Calculated properties

At the GGA-PBEsol level, wurtzite InP in P63mc shows a conventional cell volume of 101.3 Å³ and a number of formula units Z of 2.

At the MACE-MPA-0 (machine-learned potential) level, W3MoMn8 in No. 156 shows a cell volume V of 150.7 Å³ and a number of formula units Z of 1.

At the r2SCANh level, LiLuMo2O8 in No. 82 shows a unit cell volume of 281.5 Å³, a number of atoms in the cell of 24 and a volume per atom of 11.73 Å³.

According to PET-OMat-S (machine-learned potential), Ba5SrLa2In8 in No. 139 has a unit cell volume of 1163 Å³ and a number of formula units Z of 2.

According to OFR2, CoAlGe in No. 129 has a volume of the conventional unit cell of 83.33 Å³ and a number of formula units Z of 2.

At the GGA-PBE level, cubic ZrOS shows a unit-cell volume of 189.5 Å³ and a number of atoms in the cell of 12.

According to SevenNet-0 (machine-learned potential), zinc-blende SiGe in F-43m has a volume of the conventional unit cell of 175.3 Å³ and a number of formula units Z of 4.

According to r2SCAN+rVV10, C5H12ClN3O2 in No. 4 has a unit-cell volume (46 atoms) of 386.4 Å³.

According to r²SCAN, YCuTe2 in No. 156 has a cell volume V (4 atoms) of 112.6 Å³.

At the MACE-MPA-0 (machine-learned potential) level, Co2RuPd2Si5 in No. 99 (remark: doubtful: it relaxed to a cell whose proportions differ from the given one's by over 8%) shows a volume of the conventional unit cell (10 atoms) of 124.7 Å³ and a volume per atom of 12.47 Å³.

At the PBE+D3 level, orthorhombic SrZrO3 in No. 62 shows a unit-cell volume (Z = 4) of 277.2 Å³.

According to r²SCAN, half-Heusler FeNiSb has a cell volume (Z = 4) of 197.5 Å³.